Compound; Space group; Functional; Result
In₂NTi₂; P3̄m1, no. 164; r2SCAN; "unit-cell volume 81.75 Å³; number of formula units Z 1"
FeGaMnNb; P4̄3m, no. 215; MACE-MPA-0 (machine-learned potential); volume of the conventional unit cell (16 atoms) 219.0 Å³